With r²SCAN, we obtain for ScIr2Al intermetallic (P4/mmm) an interband ε_2 at 0.5 eV of 47, an interband ε_2 at 0.75 eV of 44, an interband ε_2 at 1 eV of 44, an interband ε_2 at 1.25 eV of 34, an interband ε_2 at 1.5 eV of 26 and an interband ε_2 at 2 eV of 16.

Calculations on Y3SnB (Pm-3m) with r²SCAN yield an interband ε_2 at 3 eV of 19 and an interband ε_2 at 5 eV of 7.2.

With r²SCAN, we obtain for ScMgCu2 intermetallic (Fm-3m) an interband ε_2 at 0.5 eV of 108, an interband ε_2 at 0.75 eV of 40, an interband ε_2 at 1 eV of 17, an interband ε_2 at 1.25 eV of 10, an interband ε_2 at 1.5 eV of 8.0 and an interband ε_2 at 2 eV of 4.8.

Calculations on YBi2O4Te (P4/mmm) with r²SCAN yield an interband ε_2 at 3 eV of 1.6 and an interband ε_2 at 5 eV of 9.1.

Calculations on Ca4YPt5 intermetallic (P4/mmm) with r²SCAN yield an interband ε_2 at 3 eV of 5.1 and an interband ε_2 at 5 eV of 5.0.

Calculations on CaMgPd2Ga2 (P-3m1) with r²SCAN yield an interband ε_2 at 3 eV of 5.7 and an interband ε_2 at 5 eV of 5.8.

With r²SCAN, we obtain for Zr2Pd9Sn (P4/mmm) an interband ε_2 at 3 eV of 16 and an interband ε_2 at 5 eV of 8.1.

Calculations on BaCuZnGa intermetallic (R3m) with r²SCAN yield an interband ε_2 at 0.5 eV of 41, an interband ε_2 at 0.75 eV of 27, an interband ε_2 at 1 eV of 39, an interband ε_2 at 1.25 eV of 22, an interband ε_2 at 1.5 eV of 17 and an interband ε_2 at 2 eV of 13.

Calculations on Ba2MgIn3Al4 intermetallic (P-4m2) with r²SCAN yield an interband ε_2 at 0.5 eV of 50, an interband ε_2 at 0.75 eV of 30, an interband ε_2 at 1 eV of 25, an interband ε_2 at 1.25 eV of 20, an interband ε_2 at 1.5 eV of 21 and an interband ε_2 at 2 eV of 30.

Calculations on ScMg2Ru intermetallic (P4mm) with r²SCAN yield an interband ε_2 at 0.5 eV of 91, an interband ε_2 at 0.75 eV of 39, an interband ε_2 at 1 eV of 32, an interband ε_2 at 1.25 eV of 24, an interband ε_2 at 1.5 eV of 13 and an interband ε_2 at 2 eV of 14.

Calculations on Mg2Ag3Ga2 intermetallic (Immm) with r²SCAN yield an interband ε_2 at 0.5 eV of 77, an interband ε_2 at 0.75 eV of 66, an interband ε_2 at 1 eV of 54, an interband ε_2 at 1.25 eV of 29, an interband ε_2 at 1.5 eV of 22 and an interband ε_2 at 2 eV of 16.

With r²SCAN, we obtain for magnesium rhodium silicide (Mg2RhSi) (P6_3/mmc) an interband ε_2 at 3 eV of 9.9 and an interband ε_2 at 5 eV of 6.6.

With r²SCAN, we obtain for calcium palladium silicide (CaPdSi2) (Immm) an interband ε_2 at 0.5 eV of 41, an interband ε_2 at 0.75 eV of 34, an interband ε_2 at 1 eV of 33, an interband ε_2 at 1.25 eV of 28, an interband ε_2 at 1.5 eV of 20 and an interband ε_2 at 2 eV of 17.

Calculations on Sr2Cu9Al intermetallic (Cmmm) with r²SCAN yield an interband ε_2 at 3 eV of 6.3 and an interband ε_2 at 5 eV of 4.8.

With r²SCAN, we obtain for ZrNiBi intermetallic (F-43m) an interband ε_2 at 0.5 eV of 9.0, an interband ε_2 at 0.75 eV of 6.9, an interband ε_2 at 1 eV of 6.8, an interband ε_2 at 1.25 eV of 7.5, an interband ε_2 at 1.5 eV of 5.2 and an interband ε_2 at 2 eV of 11.

With r²SCAN, we obtain for zinc scandium selenide (ZnSc6Se5) (C2/m) an interband ε_2 at 0.5 eV of 21, an interband ε_2 at 0.75 eV of 15, an interband ε_2 at 1 eV of 20, an interband ε_2 at 1.25 eV of 17, an interband ε_2 at 1.5 eV of 14 and an interband ε_2 at 2 eV of 9.1.